According to GGA-PBEsol, Na6AsPO8 (space group P23, no. 195) has a cell volume V of 215.7 Å³ and a number of formula units Z of 1.
At the PET-MAD-S 1.6 (machine-learned potential) level, Fr2ScInI6 (space group Fm-3m, no. 225) shows a unit cell volume (Z = 4) of 1891 Å³ and a volume per atom of 47.27 Å³.
According to rVV10, SeOF2 (space group Pca21, no. 29) has a conventional cell volume (16 atoms) of 251.7 Å³.
At the GGA-PBEsol level, NaMgPO4 (space group P63) shows a volume of the conventional unit cell of 551.9 Å³ and a number of atoms in the cell of 42.
According to r²SCAN, MgCuIn (space group Pnma, no. 62) has a unit-cell volume (12 atoms) of 221.3 Å³.
At the HSE level, AgAlGeS4 (space group Pc, no. 7) shows a cell volume of 319.8 Å³, a number of atoms in the cell of 14 and a volume per atom of 22.84 Å³.
At the r²SCAN level, SnAs (space group I4mm, no. 107) shows a unit cell volume of 100.1 Å³ and a number of formula units Z of 2.
According to LDA, Pd (space group Im-3m, no. 229) has a unit cell volume (2 atoms) of 28.60 Å³ and a volume per atom of 14.30 Å³.
At the EAM (force field) level, Mo2Fe (space group Fmmm) shows a volume of the conventional unit cell (Z = 4) of 172.8 Å³.
According to PET-OMat-S (machine-learned potential), Na6ZnGa2 (space group C2/m) (remark: doubtful) has a volume of the unit cell (Z = 2) of 484.4 Å³.
According to GGA-PBEsol, TiMoN (space group I-4m2, no. 119) has a cell volume V (12 atoms) of 140.3 Å³.
According to PET-OMATPES (a learned potential that was trained on r2SCAN), at its own relaxed structure and not DFT's, calomel (HgCl) has a cell volume (8 atoms) of 226.1 Å³ and a volume per atom of 28.26 Å³.
At the GGA-PBEsol level, hexagonal diamond Sn (space group P63/mmc, no. 194) shows a cell volume (4 atoms) of 139.4 Å³.
According to HSE, InGa2AlP4 (space group P-42m) has a unit-cell volume of 172.8 Å³, a number of formula units Z of 1 and a volume per atom of 21.60 Å³.
At the r2SCAN+rVV10 level, LiPaP2 (space group I41/amd, no. 141) shows a unit cell volume (Z = 4) of 357.6 Å³ and a volume per atom of 22.35 Å³.
At the GGA-PBEsol level, CdHgZnS3 (space group P3m1) shows a unit cell volume (6 atoms) of 138.5 Å³ and a volume per atom of 23.09 Å³.
At the PET-MAD-S 1.6 (machine-learned potential) level, Ag2Cu3Al2 (space group C2/m) shows a cell volume of 194.5 Å³ and a number of atoms in the cell of 14.
According to rVV10, C9H7N3OSe (space group P-1, no. 2) has a cell volume of 445.7 Å³ and a number of formula units Z of 2.
According to optB86b-vdW, CoCuSn8 (space group C222, no. 21) has a unit cell volume of 462.7 Å³, a number of atoms in the cell of 20 and a volume per atom of 23.13 Å³.
According to PET-OMat-S (machine-learned potential), In2Al2NSb3 (space group Pmm2, no. 25) has a conventional cell volume (Z = 1) of 211.6 Å³.
According to r2SCAN+rVV10, MoTeO5 (space group P21) has a unit cell volume (14 atoms) of 204.8 Å³ and a volume per atom of 14.63 Å³.
At the r²SCAN level, CdZn3Se3Te (space group R3m) shows a cell volume V (hexagonal axes) of 614.8 Å³ and a number of atoms in the cell of 24.
According to GGA-PBE, Cr5Te8 (space group P-3m1, no. 164) has a unit cell volume of 329.0 Å³ and a number of atoms in the cell of 13.
At the GGA-PBE level, HfZr (space group P-6m2, no. 187) shows a unit cell volume of 45.94 Å³, a number of formula units Z of 1 and a volume per atom of 22.97 Å³.
At the PET-OMAD-S (machine-learned potential) level, Ta5TiN3 (space group Cm, no. 8) shows a cell volume (18 atoms) of 232.3 Å³.
At the r²SCAN level, Co2AlB2 (space group Cmmm, no. 65) shows a cell volume V (Z = 2) of 88.30 Å³ and a volume per atom of 8.830 Å³.
At the PET-OMat-S (machine-learned potential) level, KSmTe2 (space group R-3m, no. 166) shows a unit cell volume (hexagonal axes) of 449.2 Å³ and a number of formula units Z of 3.
According to r²SCAN, NiAg4 (space group I4/mmm) has a volume of the conventional unit cell (Z = 2) of 158.6 Å³.
According to PBE+D3(BJ), HfSe2 (space group P42/nmc) has a volume of the unit cell of 139.1 Å³ and a number of atoms in the cell of 6.
At the GGA-PBE level, TiTaO4 (space group Cmmm) shows a cell volume (Z = 2) of 137.3 Å³.
At the GGA-PBEsol level, CuBi2PtO6 (space group R3, no. 146) shows a unit cell volume (hexagonal axes) of 374.8 Å³ and a number of atoms in the cell of 30.
According to PBE+D3, alpha-BiFeO3 has a conventional cell volume (hexagonal axes, 30 atoms) of 372.6 Å³.